compound, symmetry, method, result
ZnTiW(PO4)3, R3c, r²SCAN+U, spin splitting between the valence band edges 2.70 eV; width of the fully spin-polarized energy window above the CBM 0.19 eV
Zr₃GaN₂, #194, DFT-r2SCAN, interband imaginary permittivity ε″ at 0.5 eV 49; interband imaginary permittivity ε″ at 0.75 eV 49; interband imaginary permittivity ε″ at 1 eV 36; interband imaginary permittivity ε″ at 1.25 eV 37; interband imaginary permittivity ε″ at 1.5 eV 34; interband imaginary permittivity ε″ at 2 eV 26